First-principles data

glassy SiAlCaOxNy (Si:Al:Ca = 64:27:9, O:N = 77:23) / r2SCAN+rVV10 (remark: a learned potential made the glass) / Cahill-Pohl lower limit to the thermal conductivity at room temperature: 1.3 W/(m·K) / high-T Cahill-Watson-Pohl minimum thermal conductivity: 1.6 W/(m·K) / compressional wave velocity: 7.00 km/s / shear wave velocity: 4.07 km/s
glassy Hf0.59La0.24Al0.17O1.795 / r2SCAN+rVV10 (remark: a learned potential made the glass) / Cahill-Pohl lower limit to the thermal conductivity at room temperature: 0.87 W/(m·K) / high-T Cahill-Watson-Pohl minimum thermal conductivity: 0.95 W/(m·K) / compressional wave velocity: 4.64 km/s / shear wave velocity: 2.48 km/s